Simulation summary

Task: estimate the DFT (LDA) result for AlAsIn3P2Sb (Cm).
Answer: polycrystalline transverse sound velocity 2.501 km/s and Debye temperature from elastic wave velocities 279.6 K

Q: What does SevenNet-0 (machine-learned potential) give for CdHg2S4Zn (P1)?
A: The polycrystalline transverse sound velocity is 1.633 km/s and the Debye temperature from elastic wave velocities is 187.2 K.